MgHF₃ (space group P2₁/m, no. 11) was studied in r²SCAN+rVV10, where its V/N equals 10.1 A^3/atom.
Within r²SCAN+rVV10, KOsP (space group P4/nmm, no. 129) is found to have an electric field gradient (EFG) V_zz at potassium nuclei of -1.03 ×10²¹ V/m², an asymmetry parameter η of the K EFG tensor of 0.00, a modulus of the potassium nuclear quadrupole coupling e²Qq/h of 1.50 MHz, a max. NQR freq. (K) of 0.748 MHz, an electric field gradient (EFG) V_zz at phosphorus nuclei of -2.63 ×10²¹ V/m² and an asymmetry parameter η of the P EFG tensor of 0.00.
Within DFT-r2SCAN, KSnSeS2 (space group P1) is found to have a hole effective mass m_h* harmonically averaged over directions of 1.688 mₑ, a highest Γ-point phonon frequency of the simulation cell of 458.6 cm-1 and an energy of mixing ΔE_mix (reference states: KSnS₃ and KSnSe₃, both in space group P1̄) of 10.22 meV per atom.
Within DFT-r2SCAN, the (100) face of sphalerite ZnSe (terminated by half a plane of Zn, with Se beneath) is found to have a surface formation energy of 0.60 J/m². In the lab, ZnSe (F-43m) shows a surface energy of 0.6 J/m² ((110) face, fracture energy, fracture experiments).
Within r²SCAN shifted to the HSE06 gap+SOC, RbSb(SO₄)₂ (space group R32, no. 155) is found to have a refractive index n (λ → ∞) of 1.75, a high-frequency dielectric constant of 3.07, a n(589 nm) of 1.79, a long-wavelength birefringence of 0.029, a birefringence Δn at 589 nm of 0.027 and a V_d of 29.
Vanadium-site Mo (Mo_V) in A15 V₃Ni (1 of 24 replaced) was studied in HISS, where its electronic DOS in a window of about ±0.4 eV centered on the Fermi energy equals 0.746 states/eV per atom.
Within DFT-r2SCAN, Sr₂Zn₅Si₃ (space group P4mm, no. 99) is found to have a bare plasma frequency ω_pl of 4.03 eV, an rms electron group velocity at E_F of 6.92 ×10⁵ m/s, a ρ_0λ product of 22.6 ×10⁻¹⁶ Ω m², a smallest intraband plasma frequency of 2.12 eV, a maximum plasma energy ħω_p of 4.70 eV and a resistivity–mean free path product along the best axis of 17.1 ×10⁻¹⁶ Ω m².
Ba₂AlTaO₆ (space group R3̄m, no. 166) (at T = 300 K) was studied in DFT-r2SCAN, where its cubic anharmonic force as a percentage of the harmonic force at classical thermal displacements equals 14, its four-phonon share of heat-carrying phonon scattering in per cent equals 5 and its wave-like tunneling share of κ_L in percent equals 8.
Ta₄CoZn (space group P4/mcc, no. 124) was studied in DFT-r2SCAN, where its magnetic moment equals 0.00 Bohr magnetons per atom.
La2PdCu6Al3 (space group P2/m) was studied in DFT-r2SCAN, where its avg. Bader vol. (La) equals 21.2 Å^3, its avg. Bader vol. (Pd) equals 21.5 Å^3, its avg. Bader vol. (Cu) equals 16.5 Å^3 and its avg. Bader vol. (Al) equals 12.7 Å^3.
Interstitial O in amorphous Si2N2O (mean over sites) was studied in DFT-HSE06 (remark: this method missed its lab check in oxides; a learned potential made the glass; only 3 of 6 sites gave a value), where its vertical transition level (+1 → 0) relative to the valence band maximum equals 1.74 eV and its vertical CTL (+1 → 0) depth from the CBM equals 3.08 eV.
the Ca₃VN₃(001)/GaAs(110) interface was studied in r²SCAN+rVV10 with HSE06 band edges, where its E_v(Ca₃VN₃) - E_v(GaAs) equals -0.635 eV and its E_c(Ca₃VN₃) - E_c(GaAs) equals -0.0336 eV.
Within r²SCAN+U, Li₄CoF₆ (space group Cmcm, no. 63) is found to have an effective hole mass parallel to a of 4.9 mₑ.
Hf₃GaN₂ (space group Immm, no. 71) was studied in DFT-PBEsol, where its ΔH_f equals -1.16 eV/atom.
Within r²SCAN+U shifted to the HSE06 gap, La₂MgMoO₆ (space group P2₁/c, no. 14) is found to have a calculated absorption edge offset above E_g of 0.11 eV, an energy at which direct absorption first reaches 10 per micrometre of 3.91 eV, a direct absorption coefficient at 589 nm of 2.3 per μm and a theoretical maximum power conversion efficiency of a 0.5 μm thick solar cell from direct absorption of 11.7 %.
O-site N (NO) in Sr₂Bi₂O₂Se₃ (space group C2/m, no. 12) was studied in r²SCAN with HSE06 band edges, where its (+3/0) charge transition level above the VBM equals 0.01 eV, its (+3/0) charge transition level below the CBM equals 1.69 eV, its (0/-1) charge transition level above the VBM equals 0.32 eV and its (0/-1) charge transition level below the CBM equals 1.37 eV.
Within r²SCAN+D4, a neutral La vacancy (site 3 of 3) in La7Bi2SbN2 (space group I4/mmm) (24-atom cell) is found to have an electronic DOS in a window of about ±0.4 eV centered on the Fermi energy of 0.695 states/eV per atom.
Y₂Zn₂Te (space group P6̄m2, no. 187) was studied in DFT-r2SCAN, where its electric field gradient (EFG) V_zz at yttrium nuclei equals -2.43 ×10²¹ V/m², its asymmetry parameter η of the Y EFG tensor equals 0.00, its electric field gradient (EFG) V_zz at tellurium nuclei equals 4.63 ×10²¹ V/m² and its asymmetry parameter η of the Te EFG tensor equals 0.00.
Within DFT-PBEsol, Os₈Al₄Ge₃Si₆ (space group Cc, no. 9) is found to have a volumetric mass density of 11.20 g/cm³ and an energy above the lowest-energy combination of other phases of 14 meV per atom.
Within r²SCAN+U, Cs3FeO4 (space group Imm2) is found to have a V/N of 23.3 A^3/atom.
Within r²SCAN+rVV10, Ca₂Bi₄Sb (space group I4/mmm, no. 139) is found to have a ΔH_f of -0.46 eV/atom.
AgHf4N3 (space group R-3m) was studied in DFT-r2SCAN, where its ε_2^inter(0.5 eV) equals 80, its ε_2^inter(0.75 eV) equals 102, its ε_2^inter(1 eV) equals 59, its ε_2^inter(1.25 eV) equals 33, its ε_2^inter(1.5 eV) equals 26 and its ε_2^inter(2 eV) equals 17.
Within r²SCAN+rVV10, KSbI4 (space group C2/m) is found to have a convex hull distance ΔE_hull of 47 meV per atom, a cohesive energy (E_coh) of 2.36 eV/atom, a volumetric mass density of 4.35 g/cm³ and a SOC-corrected formation energy of -0.758 eV/atom.
Sb₃O₄Cl (space group P2/c, no. 13) was studied in DFT-HSE06, where its calculated E_g^dir equals 4.11 eV, its calculated band gap including spin-orbit coupling equals 3.88 eV and its calculated smallest same-k valence-to-conduction gap with SOC equals 4.07 eV.
Within DFT-r2SCAN, CaPtGeSi₂ (space group I4mm, no. 107) is found to have a ΔH_f of -0.64 eV/atom.
Ba8P3NBr4 (space group R-3m) was studied in r²SCAN+rVV10, where its ΔH_f equals -1.73 eV/atom.
Cd₄Se₃S (space group Pmn2₁, no. 31) was studied in DFT-r2SCAN, where its powder SHG coefficient equals 13.1 pm/V, its maximum SHG coefficient d for parallel pump and harmonic polarizations equals 25.0 pm/V and its Miller's rule coefficient Δ equals 0.098 pm/V.
ZrNi₈Au₃ (space group R3m, no. 160) was studied in r²SCAN+SOC, where its anisotropy constant K equals 0.62 MJ/m³, its magneto-crystalline anisotropy energy E_MCA equals 0.075 meV per magnetic atom, its anisotropy field equals 7.0 T, its hardness parameter κ equals 3.95, its upper bound on (BH)_max equals 10 kJ/m³ and its spin magnetisation equals 0.22 T.
Within DFT-r2SCAN, a self-trapped hole (STH) in Mg₄Sb₂O₉ (space group P3̄c1, no. 165) is found to have a stabilisation energy of the self-trapped state of 0.73 eV, a level energy relative to the VBM (E − E_VBM) of 1.95 eV, a distortion energy E_dist of 1.22 eV and a barrier height for site-to-site hopping of 0.26 eV.
LiGaGe₂Si₅As₂ (space group P3m1, no. 156) (temperature: 300) was studied in Boltzmann equation in PET-MAD, on a structure that the potential relaxed and DFT didn't (remark: without scattering by electrons), where its direction-averaged lattice thermal conductivity at 300 K from the phonon BTE with a machine-learning interatomic potential equals 18.89 W/(m K), its phonon thermal conductivity in the direction of highest conductivity at 300 K from Boltzmann transport calculations with an ML potential equals 26.37 W/(m K), its smallest principal value of the MLIP-based BTE lattice thermal conductivity tensor at 300 K equals 3.91 W/(m K), its lattice thermal conductivity anisotropy ratio κ_max/κ_min at 300 K (BTE, machine-learned potential) equals 6.74, its average lattice thermal conductivity without isotope scattering at 300 K from the Boltzmann transport equation with a machine-learned interatomic potential equals 20.25 W/(m K) and its 300 K lattice thermal conductivity (LTC) along a from the Peierls–Boltzmann equation using a machine-learned potential equals 26.37 W/(m K).
GaNb(PO₄)₂(SO₄) (space group Cc, no. 9) was studied in DFT-r2SCAN, where its convex hull distance ΔE_hull equals 23 meV per atom, its cohesive energy (E_coh) equals 5.35 eV/atom and its volumetric mass density equals 3.23 g/cm³.
Within r²SCAN+rVV10 with HSE06 band edges, Imm2 Cu2SnTe3(010) on I41/amd ZrSiO4(100) (remark: this method failed a lab check: a barrier's change between two metals on one substrate) is found to have a Schottky barrier height for electrons of 2.29 eV and a Schottky barrier height for holes of 4.20 eV.